Calculations on Bi8Ge6O23 [P1, triclinic] with r2SCAN+rVV10 yield a total magnetic moment of 0.00 μB per formula unit. With DFT-r2SCAN, we obtain for V2CrFe [Fm-3m, cubic] a net magnetic moment of 0.58 μB per formula unit. Calculations on Fe3PdNi2 [C2/m, monoclinic] with DFT (LDA) (remark: another spin order may be lower) yield a magnetic moment per formula unit of 9.14 μB. With r2SCAN+D3(BJ), we obtain for Ba2IrNi [R3m, rhombohedral] a total magnetic moment per formula unit of 0.67 μB. With DFT-r2SCAN, we obtain for Ti2TaC3 [Immm] a magnetic moment of 0.00 μB per formula unit. Calculations on Ga3Al8IrO18 [P21/m, monoclinic] with DFT-HSE06 yield a total spin moment of 0.00 μB per formula unit. With DFT-r2SCAN, we obtain for LiNi3Fe2O8 [R-3m, rhombohedral] a magnetic moment per formula unit of 0.00 μB. Calculations on NiSi2 [Fm-3m] with DFT-r2SCAN yield a net moment of 0.00 μB/formula unit. Calculations on BaCu2O4 [Pnma, orthorhombic] with DFT-r2SCAN yield a total spin moment of 0.00 μB/formula unit. With DFT-r2SCAN, we obtain for TlNiMnSe3 [P21/m] a net moment per formula unit of 2.25 μB. Calculations on Ag2SiSe3 [Cc, monoclinic] with HSEsol yield a total magnetization of 0.00 μB per formula unit. With DFT-r2SCAN, we obtain for VRh2 [Pnma] a net moment of 0.00 μB/formula unit. With r2SCAN+rVV10, we obtain for Hg4CdO5 [Ama2, orthorhombic] a total magnetic moment of 0.00 μB per formula unit. With DFT-PBEsol, we obtain for CoNiPt2 [P-1, triclinic] (remark: another spin order may be lower) a magnetic moment per formula unit of 3.34 μB. With DFT-r2SCAN, we obtain for β-molybdenum monoboride [Cmcm, orthorhombic] a total spin moment per formula unit of 0.00 μB. With DFT (LDA), we obtain for MnGeSe4 [P2/m, monoclinic] (remark: other calculations of this phase find no net moment) a total spin moment per formula unit of 2.68 μB. Calculations on Nb3Re3AlSi2 [P-62m, hexagonal] with DFT-PBE yield a magnetic moment of 0.00 μB per formula unit. Calculations on Ca5PuS6 [C2/m, monoclinic] with DFT-r2SCAN yield a net magnetic moment of 5.80 μB per formula unit. With r2SCAN+U, we obtain for Sr2Co2O5 [Pmmm, orthorhombic] a total spin moment of 0.00 μB/formula unit. Calculations on LiCu2AsS4 [I-42m, tetragonal] with DFT-HSE06 yield a total spin moment of 0.00 μB/formula unit. Calculations on CuAl8Si7O28 [P1] with DFT-r2SCAN yield a total magnetic moment of 1.00 μB per formula unit. With optB88-vdW, we obtain for RhCo [Pmmn, orthorhombic] a total magnetization of 1.84 μB per formula unit. Calculations on Rb3Cu2Br3Cl6 [R-3c, rhombohedral] with DFT-r2SCAN yield a magnetic moment of 0.00 μB per formula unit. With BEEF-vdW, we obtain for MnAu4 [I4/m, tetragonal] a magnetic moment per formula unit of 4.27 μB. With DFT-HSE06, we obtain for LiBaAgVSe4 [I-4] (remark: another spin order may be lower) a total spin moment per formula unit of 1.00 μB. Calculations on CaCr3O(PO4)3 [P21/m, monoclinic] with DFT-HSE06 (remark: the magnetic order is undecided) yield a magnetic moment per formula unit of 0.00 μB. Calculations on ReSi2N4 [R3m, rhombohedral] with DFT-r2SCAN (remark: the magnetic order is undecided) yield a total magnetic moment of 0.00 μB/formula unit. Calculations on δ-molybdenum mononitride [P63mc, hexagonal] with BEEF-vdW yield a total spin moment per formula unit of 0.00 μB. With DFT-r2SCAN, we obtain for Ti4Al2CO [P-3m1, trigonal] a net magnetic moment of 0.00 μB per formula unit. Calculations on In3Al5O12 [Ia-3d] with HSE06+D3 yield a total magnetization of 0.00 μB per formula unit. With r2SCAN+rVV10, we obtain for TiMoN4H2 [Pm, monoclinic] a total magnetic moment per formula unit of 0.00 μB. With r2SCAN+rVV10, we obtain for ScCuIn2 [I4/mmm, tetragonal] a total magnetic moment per formula unit of 0.00 μB.